formula  symmetry  system  method  remark  result
AuCuSn  F-43m, No. 216  -  DFT-HSE06  -  calculated band gap 0.00 eV
Ruddlesden–Popper O10Sr4Ti3  -  -  DFT-r2SCAN  -  mean longitudinal optical phonon energy 79 meV
Cd2Pb2SSeTe2  Pm, No. 6  -  PET-MAD-S 1.6 (machine-learned potential)  -  isotropic shear modulus μ (Hill approximation) 14.70 GPa; Young's modulus (Voigt–Reuss–Hill average) 39.54 GPa; Hill-averaged Poisson ratio 0.345; aggregate compressional wave velocity VP 2.896 km/s; polycrystalline shear wave velocity 1.409 km/s; elastic Debye temperature θD 154.9 K
Te-Se-Ge-Si glass (16 at.% Se, 11 at.% Ge and 5 at.% Si, balance Te)  -  -  r²SCAN with HSE06's shift  a learned potential made the glass  real part of the refractive index at 1550 nm 4.062
Pd5Pt  P-6m2, No. 187  -  DFT-r2SCAN  -  DOS at EF with SOC 1.47 per eV per atom
Nb2S4V  C2/m, No. 12  -  DFT-r2SCAN  -  EFG Vzz (Nb) -3.26 ×10²¹ V/m²; Nb quadrupolar asymmetry parameter ηQ 0.28; Nb quadrupolar coupling constant CQ (absolute value) 25.3 MHz; highest NQR transition frequency for Nb 4.18 MHz; EFG Vzz (V) -1.06 ×10²¹ V/m²; V quadrupolar asymmetry parameter ηQ 0.65
Ag8Ca19N7  Fm-3m, No. 225  -  DFT-r2SCAN  -  mean Bader atomic volume of calcium 15.4 Å³; mean Bader atomic volume of silver 40.8 Å³; mean Bader atomic volume of nitrogen 19.8 Å³
Ca3N3Ta  Cmcm, No. 63  -  DFT (LDA)  -  electron effective mass m* 0.71 m_e
half-Heusler DyNiSb  -  -  DFT-HSE06  -  thermoelectric power of the undoped crystal at 300 K with density-of-states scattering 658 μV K⁻¹; thermoelectric power of the undoped crystal at 600 K with density-of-states scattering 336 μV K⁻¹; thermoelectric power of the undoped crystal at 900 K with density-of-states scattering 223 μV K⁻¹
Nb4Rh5Zn  P4/mmm, No. 123  -  DFT-r2SCAN  -  n(Nb 4d) per atom summed over filled states 4.1; occupied Nb 4d band center relative to the Fermi level -2.50 eV; n(Rh 4d) per atom summed over filled states 8.3; occupied Rh 4d band center relative to the Fermi level -2.86 eV; n(Zn 3d) per atom summed over filled states 10; occupied Zn 3d band center relative to the Fermi level -7.04 eV
Ba2MgAu4Sn3  P-4m2  -  DFT-r2SCAN  -  ΔHf -0.67 eV/atom
Na6PtGe2  R-3m  -  DFT-r2SCAN  -  imaginary part of the interband dielectric function at 0.5 eV 9.2; imaginary part of the interband dielectric function at 0.75 eV 21; imaginary part of the interband dielectric function at 1 eV 18; imaginary part of the interband dielectric function at 1.25 eV 26; imaginary part of the interband dielectric function at 1.5 eV 16; imaginary part of the interband dielectric function at 2 eV 5.5
MgN6Y2Zr3  C2/m, No. 12  -  DFT-r2SCAN  -  T_lum (film thickness 10 nm) 92 %; spectral width of the indefinite-permittivity range 0.00 eV; mean interband ε″ (800–2500 nm) 5.5
FeGaNd3S7  P6_3, No. 173  -  DFT-r2SCAN  4f levels left out  calculated Eg (direct) 0.93 eV
AtEuHO  Pnma, No. 62  -  DFT-r2SCAN  -  Eu-projected spin moment magnitude from a calculation with spin-orbit coupling 6.71 μ_B; total ms (with SOC) 6.98 μB per formula unit
Ba2PCl  R-3m  -  DFT-HSE06  -  ε∞ 4.88; optical index n 2.21; birefringence 0.212; below-gap reflectance 0.142; electronic part of the polarisability (αel) 18.7 Å³ per formula unit
2H-molybdenum disulfide  -  molybdenum self-interstitial  DD-RSH-CAM  -  triple donor level (3+/2+) above Ev 0.32 eV; triple donor level (3+/2+) below Ec 1.16 eV; double donor level (2+/+) above Ev 0.82 eV; double donor level (2+/+) below Ec 0.65 eV
BaHf(PO4)2  C2/m  -  DFT-HSE06  -  calculated Eg (direct) 6.91 eV; calculated Eg (with SOC) 6.81 eV; calculated direct band gap with SOC 6.90 eV
Mo2Si6Ti  C222, No. 21  -  DFT-r2SCAN  -  EFG Vzz (Ti) -2.85 ×10²¹ V/m²; Ti quadrupolar asymmetry parameter ηQ 0.05; Ti quadrupolar coupling constant CQ (absolute value) 17.0 MHz; highest NQR transition frequency for Ti 3.64 MHz; EFG Vzz (Mo) -2.88 ×10²¹ V/m²; Mo quadrupolar asymmetry parameter ηQ 0.37
Si5C  Cmc21  Ge substituting for C, 1 in 6  vdW-DF-cx  -  DOS near EF (about ±0.4 eV) 0.067 states/eV per atom
Hf4MoS  C2/m  -  DFT-r2SCAN  -  mean interband ε″ (800–2500 nm) 27
TiW2  I4/mmm, No. 139  -  DFT-r2SCAN  -  volume-specific absorption cross-section σ_abs/V of a small sphere in H₂O (400–700 nm) 11 μm²/μm³; volume-specific absorption cross-section σ_abs/V of a small sphere in H₂O (700–1350 nm) 4.8 μm²/μm³
zinc hypophosphite  Pmma, No. 51  -  GW (G₀W₀@r²SCAN)  -  calculated band gap 7.39 eV
BGeO3  Cm, No. 8  -  DFT-r2SCAN  -  magnetic moment per atom 0.00 μB/atom